[r²SCAN] Ca2VN3 (space group C2/c): conventional cell volume (48 atoms) = 670.6 Å³
[r2SCAN+rVV10] V2WSe6 (space group C2/m): unit cell volume = 373.9 Å³, number of atoms in the cell = 18, volume per atom = 20.77 Å³
[r2SCAN+U] beta-chromium arsenate: unit cell volume = 269.8 Å³, number of atoms in the cell = 24
[GGA-PBEsol] Sn2Ta2O7 (space group C2/m): conventional cell volume = 301.5 Å³, number of formula units Z = 2, volume per atom = 13.71 Å³
[BEEF-vdW] triclinic WNb4 (space group P-1, triclinic): volume of the conventional unit cell = 88.46 Å³, number of formula units Z = 1, volume per atom = 17.69 Å³
[GGA-PBEsol] orthorhombic BaCaCdO3 (space group Cmcm, orthorhombic): unit-cell volume = 422.6 Å³, number of atoms in the cell = 24
[r²SCAN] monoclinic BaSnNb2O8 (space group C2/m, monoclinic): unit cell volume = 415.2 Å³, number of atoms in the cell = 24
[HSE] monoclinic Ag3Ga2 (space group C2/m, monoclinic): unit-cell volume (Z = 2) = 184.0 Å³, volume per atom = 18.40 Å³
[r²SCAN] tetragonal Sr2MgCu3Ge4 (space group P-4m2, tetragonal): conventional cell volume (Z = 1) = 194.9 Å³, volume per atom = 19.49 Å³
[r2SCAN+rVV10] rhombohedral Sc4RhAu2Ga (space group R-3m, rhombohedral): conventional cell volume (hexagonal axes) = 440.9 Å³, number of atoms in the cell = 24
[MS2] CrB-type ZrNi: cell volume V = 130.9 Å³, number of formula units Z = 4
[r2SCAN+D4] rhombohedral bismuth(III) oxide (Bi2O3) (space group R-3c, rhombohedral): unit cell volume (hexagonal axes, 30 atoms) = 477.3 Å³